Simulation summary

Ca2YH2F5 in P3m1 was studied in DFT-r2SCAN, where its frequency shift per unit pressure of the highest Gamma-point phonon equals 11.28 cm⁻¹ per GPa, its mode Grüneisen parameter of the highest-frequency zone-center phonon equals 0.83, its frequency–pressure slope of the highest-lying Raman line equals 11.28 cm⁻¹ per GPa, its lowest Grüneisen coefficient of Brillouin-zone-centre vibrations with frequencies exceeding 50 cm⁻¹ equals 0.70, its B (hydrostatic compression) equals 92 GPa and its maximum zone-center phonon frequency without the nonanalytic correction equals 1251 cm^-1.
Au2HfAl in Fm-3m was studied in DFT-PBEsol, where its frequency shift per unit pressure of the highest Gamma-point phonon equals 3.43 cm⁻¹ per GPa, its mode Grüneisen parameter of the highest-frequency zone-center phonon equals 2.76, its dω/dP of the highest Raman-active mode equals 1.37 cm⁻¹ per GPa, its lowest Grüneisen coefficient of Brillouin-zone-centre vibrations with frequencies exceeding 50 cm⁻¹ equals 2.58, its B (hydrostatic compression) equals 159 GPa and its maximum zone-center phonon frequency without the nonanalytic correction equals 197 cm^-1.
MoGaB in Cmcm, No. 63 was studied in DFT-r2SCAN, where its frequency shift per unit pressure of the highest Gamma-point phonon equals 3.32 cm⁻¹ per GPa, its mode Grüneisen parameter of the highest-frequency zone-center phonon equals 0.96, its dω/dP of the highest Raman-active mode equals 3.32 cm⁻¹ per GPa, its lowest Grüneisen coefficient of Brillouin-zone-centre vibrations with frequencies exceeding 50 cm⁻¹ equals 0.96, its B (hydrostatic compression) equals 224 GPa and its maximum zone-center phonon frequency without the nonanalytic correction equals 774 cm^-1.
Within DFT-r2SCAN, Rb₃CrN₃ in C2/m, No. 12 is found to have a frequency shift per unit pressure of the highest Gamma-point phonon of 8.02 cm⁻¹ per GPa, a mode Grüneisen parameter of the highest-frequency zone-center phonon of 0.33, a dω/dP of the highest Raman-active mode of 8.02 cm⁻¹ per GPa, a lowest Grüneisen coefficient of Brillouin-zone-centre vibrations with frequencies exceeding 50 cm⁻¹ of 0.22, a B (hydrostatic compression) of 37 GPa and a maximum zone-center phonon frequency without the nonanalytic correction of 906 cm^-1.
Within DFT-r2SCAN, MgTeO₄ in Cmmm, No. 65 is found to have a frequency shift per unit pressure of the highest Gamma-point phonon of 5.45 cm⁻¹ per GPa, a mode Grüneisen parameter of the highest-frequency zone-center phonon of 0.91, a dω/dP of the highest Raman-active mode of 5.45 cm⁻¹ per GPa, a lowest Grüneisen coefficient of Brillouin-zone-centre vibrations with frequencies exceeding 50 cm⁻¹ of -2.31, a B (hydrostatic compression) of 132 GPa and a maximum zone-center phonon frequency without the nonanalytic correction of 789 cm^-1.
Mg2Ti3CN4 in R-3m was studied in DFT-r2SCAN, where its frequency shift per unit pressure of the highest Gamma-point phonon equals 3.39 cm⁻¹ per GPa, its mode Grüneisen parameter of the highest-frequency zone-center phonon equals 1.02, its dω/dP of the highest Raman-active mode equals 3.46 cm⁻¹ per GPa, its lowest Grüneisen coefficient of Brillouin-zone-centre vibrations with frequencies exceeding 50 cm⁻¹ equals 1.01, its B (hydrostatic compression) equals 224 GPa and its maximum zone-center phonon frequency without the nonanalytic correction equals 745 cm^-1.